Simulation summary

| formula | space group | method | result |
|---|---|---|---|
| tetragonal Ag4Ba2Ge3Sn | P-4m2 | r2SCAN meta-GGA | cell volume V 240.0 Å³; number of formula units Z 1; volume per atom 24.00 Å³ |
| trigonal In2Se24Sm11Tl11 | P-3m1 | r2SCAN+rVV10 | cell volume V (Z = 1) 1415 Å³; volume per atom 29.48 Å³ |
| triclinic Cl4In2S | P-1 | r2SCAN+rVV10 | cell volume V (Z = 2) 356.3 Å³ |
| monoclinic Al4Co3Cu | P2/m | DFT (PBEsol) | cell volume V 94.92 Å³; number of formula units Z 1; volume per atom 11.87 Å³ |
| monoclinic ordered Ta0.5Nb1.5CoSi2 | C2 | PET-OMat-S (machine-learned potential) | cell volume V (20 atoms) 285.2 Å³ |
| Zr2PdNi3In2 | P-4m2 | WC | cell volume V 127.0 Å³; number of atoms in the cell 8 |
| hexagonal Co3CuNiY | P-6m2 | r2SCAN meta-GGA | cell volume V 82.26 Å³; number of atoms in the cell 6 |
| Mg4TeS3 | P-43m | vdW-DF2 | cell volume V 215.5 Å³; number of atoms in the cell 8 |
| orthorhombic Hf2N4OSTi2 | Amm2 | SCAN | cell volume V (20 atoms) 335.2 Å³ |
| rhombohedral I5In4Na | R-3m | r2SCAN+rVV10 | cell volume V (hexagonal axes) 1178 Å³; number of atoms in the cell 30; volume per atom 39.25 Å³ |
| hexagonal ordered InAs0.25P0.75 | P6_3mc | r2SCAN+rVV10 | cell volume V (16 atoms) 417.9 Å³ |
| cubic EuO4Y2 | Fd-3m | r2SCAN meta-GGA | cell volume V (Z = 8) 921.8 Å³; volume per atom 16.46 Å³ |